First-principles data

crystal  symmetry  lab value  theory  remark  formation energy [eV per atom]
Ac5GeTe4  I4/m  -  PBEsol  -  -1.42
In2Te3  I4_1md  In2Te3 (F-43m): formation enthalpy = -47.4 kcal/mol (298 K, combustion calorimetry)  LDA  doubtful: it includes the strain energy of another functional's geometry  -0.20
KLi2AsBr6  R-3  -  PBEsol  -  -1.30
MoCo4Rh2Ga  P4/mmm  -  HSE06  doubtful: the reference from which the result counts may be unsound  0.23
CaLaPd8B2  P6/mmm  -  r2SCAN  -  -0.59
ordered Hf0.8Zr0.2  I4/m  -  HSE06  -  0.11
CuZrGe  I4/mmm  -  PET-OMat-S (machine-learned potential)  -  -0.58
B1 PbTe  -  formation enthalpy = -70.7 kJ/mol, or -0.366 eV/atom (298 K)  BEEF-vdW  -  -0.42